DFT results

Formula & Space group & Case & Method & Remark & Result \\
\hline
tantalum platinum sulfide (TaPtS$_{5}$) & Cmcm & p-type carriers & HSE06 with spin–orbit coupling & - & largest ratio of power factor to scattering time at 900 K 1.3 ×10¹⁰ W/(m K² s) \\
intermetallic Zr$_{2}$CuGa$_{3}$ & P6$_{3}$/mmc & - & r2SCAN & - & formation energy from the elements -0.54 eV/atom \\
scandium telluride (Sc$_{3}$Te$_{4}$) & Pbam & neutral missing Te atom (4-fold site), 28-atom host supercell & r2SCAN+SOC & - & density of states N(E) averaged over approximately E$_{F}$ ± 0.4 eV 0.499 states/eV per atom \\
amorphous Ge50Ta50 oxide & - & - & r2SCAN & a learned potential made the glass & zero-frequency dielectric constant 11.511 \\
intermetallic LaYIr$_{2}$Al & Imm2 & - & r2SCAN & - & shear modulus of elasticity 36.6 GPa; E 99.3 GPa; Poisson ratio 0.36; volumetric mass density 9.98 g/cm^3; bulk modulus 115 GPa; universal elastic anisotropy index 0.90 \\
lutetium nickel arsenide (LuNi$_{4}$As$_{2}$) & P4$_{2}$/mnm & - & r2SCAN & - & electric field gradient (EFG) V$_{zz}$ at lutetium nuclei -5.67 ×10²¹ V/m²; EFG asymmetry parameter η at the Lu site 0.19; unsigned quadrupole coupling constant (QCC) of Lu 479 MHz; highest ν$_{NQR}$(Lu) 102 MHz; electric field gradient (EFG) V$_{zz}$ at nickel nuclei -1.38 ×10²¹ V/m²; EFG asymmetry parameter η at the Ni site 0.15 \\
rocksalt BrNa & Fm$\bar{3}$m & - & r2SCAN+rVV10 & - & m*$_{DOS}$ (electrons) 0.33 mₑ; effective conduction band density of states (300 K) 4.7e+18 per cm³; effective mass of holes 2.3 mₑ; valence-band density-of-states effective mass 5.9 mₑ; VB effective density of states at 300 K 3.6e+20 per cm³; energy separation ΔE to the next valence band 0.00 eV \\
Pd12PtAg3 & P4/mmm & - & r2SCAN & - & nearest-neighbour Pd–Pd distance 2.76 Å; minimum Pd–Pt interatomic distance 2.76 Å; minimum Pd–Ag interatomic distance 2.79 Å \\
ordered CsNa$_{0.5}$Li$_{1.5}$Sb & Pm & - & r2SCAN+rVV10 & - & CBM effective mass 0.27 mₑ \\
rubidium lithium indium fluoride (RbLiInF$_{5}$) & C2/c & - & r2SCAN & - & occupation n_4p per Rb atom 6.0; centroid of the occupied Rb 4p PDOS (E$_{VBM}$ = 0) -6.26 eV; occupation n_5s per In atom 0.4; centroid of the occupied In 5s PDOS (E$_{VBM}$ = 0) -3.86 eV; occupation n_5p per In atom 0.5; centroid of the occupied In 5p PDOS (E$_{VBM}$ = 0) -2.15 eV \\
intermetallic Hf$_{8}$NiCo$_{3}$ & P4/mmm & - & PET-OMat-S (machine-learned potential) & - & incompressibility 126 GPa \\
ZrGa$_{2}$ on AlN (10$\bar{1}$0) & - & - & r2SCAN with HSE06 band edges & this method failed its lab check & n-SBH 2.38 eV; p-SBH 3.23 eV \\